DFT results

Task: estimate the r2SCAN result for 2H-tungsten telluride (P6_3/mmc, no. 194).
Answer: rms deviation of tellurium atoms from their equilibrium positions along one axis at 0 K 3.4 pm, rms deviation of tellurium atoms from their equilibrium positions along one axis at 300 K 8.0 pm, rms deviation of tungsten atoms from their equilibrium positions along one axis at 0 K 3.0 pm and rms deviation of tungsten atoms from their equilibrium positions along one axis at 300 K 7.6 pm

Q: What does r2SCAN give for copper zinc silicon sulfide (Pmn2_1, no. 31)?
A: The rms deviation of zinc atoms from their equilibrium positions along one axis at 0 K is 4.8 pm and the rms deviation of zinc atoms from their equilibrium positions along one axis at 300 K is 10.3 pm.

Q: What does r2SCAN give for Sr2CaO3 (P-3m1)?
A: The rms deviation of oxygen atoms from their equilibrium positions along one axis at 0 K is 6.0 pm, the rms deviation of oxygen atoms from their equilibrium positions along one axis at 300 K is 8.4 pm, the rms deviation of calcium atoms from their equilibrium positions along one axis at 0 K is 4.7 pm, the rms deviation of calcium atoms from their equilibrium positions along one axis at 300 K is 7.9 pm, the rms deviation of strontium atoms from their equilibrium positions along one axis at 0 K is 3.8 pm and the rms deviation of strontium atoms from their equilibrium positions along one axis at 300 K is 7.4 pm.

Task: estimate the r2SCAN result for tetragonal PTO.
Answer: rms deviation of oxygen atoms from their equilibrium positions along one axis at 0 K 6.1 pm, rms deviation of oxygen atoms from their equilibrium positions along one axis at 300 K 9.6 pm, rms deviation of titanium atoms from their equilibrium positions along one axis at 0 K 3.9 pm, rms deviation of titanium atoms from their equilibrium positions along one axis at 300 K 7.5 pm, rms deviation of lead atoms from their equilibrium positions along one axis at 0 K 3.5 pm and rms deviation of lead atoms from their equilibrium positions along one axis at 300 K 9.4 pm

Task: estimate the r2SCAN result for wurtzstannite copper zinc tin sulfide.
Answer: rms deviation of sulfur atoms from their equilibrium positions along one axis at 0 K 5.0 pm, rms deviation of sulfur atoms from their equilibrium positions along one axis at 300 K 9.4 pm, rms deviation of copper atoms from their equilibrium positions along one axis at 0 K 5.3 pm, rms deviation of copper atoms from their equilibrium positions along one axis at 300 K 12.4 pm, rms deviation of zinc atoms from their equilibrium positions along one axis at 0 K 4.8 pm and rms deviation of zinc atoms from their equilibrium positions along one axis at 300 K 10.6 pm

Q: What does r2SCAN give for Sr2GeO4 (P21/c)?
A: The rms deviation of oxygen atoms from their equilibrium positions along one axis at 0 K is 6.3 pm, the rms deviation of oxygen atoms from their equilibrium positions along one axis at 300 K is 10.4 pm, the rms deviation of germanium atoms from their equilibrium positions along one axis at 0 K is 3.6 pm, the rms deviation of germanium atoms from their equilibrium positions along one axis at 300 K is 7.2 pm, the rms deviation of strontium atoms from their equilibrium positions along one axis at 0 K is 4.1 pm and the rms deviation of strontium atoms from their equilibrium positions along one axis at 300 K is 8.9 pm.

Task: estimate the r2SCAN result for AlCdAsSe (R3m, no. 160).
Answer: rms deviation of aluminum atoms from their equilibrium positions along one axis at 0 K 5.3 pm, rms deviation of aluminum atoms from their equilibrium positions along one axis at 300 K 10.1 pm, rms deviation of arsenic atoms from their equilibrium positions along one axis at 0 K 4.2 pm, rms deviation of arsenic atoms from their equilibrium positions along one axis at 300 K 9.7 pm, rms deviation of selenium atoms from their equilibrium positions along one axis at 0 K 4.4 pm and rms deviation of selenium atoms from their equilibrium positions along one axis at 300 K 11.5 pm

Q: What does r2SCAN give for AIS (R-3m, no. 166)?
A: The rms deviation of sulfur atoms from their equilibrium positions along one axis at 0 K is 5.5 pm, the rms deviation of sulfur atoms from their equilibrium positions along one axis at 300 K is 10.8 pm, the rms deviation of silver atoms from their equilibrium positions along one axis at 0 K is 5.2 pm, the rms deviation of silver atoms from their equilibrium positions along one axis at 300 K is 14.7 pm, the rms deviation of indium atoms from their equilibrium positions along one axis at 0 K is 4.0 pm and the rms deviation of indium atoms from their equilibrium positions along one axis at 300 K is 10.0 pm.

Q: What does r2SCAN give for In2TeSe4 (I4/m, no. 87)?
A: The rms deviation of selenium atoms from their equilibrium positions along one axis at 0 K is 4.6 pm, the rms deviation of selenium atoms from their equilibrium positions along one axis at 300 K is 11.9 pm, the rms deviation of indium atoms from their equilibrium positions along one axis at 0 K is 4.4 pm, the rms deviation of indium atoms from their equilibrium positions along one axis at 300 K is 12.8 pm, the rms deviation of tellurium atoms from their equilibrium positions along one axis at 0 K is 4.2 pm and the rms deviation of tellurium atoms from their equilibrium positions along one axis at 300 K is 11.9 pm.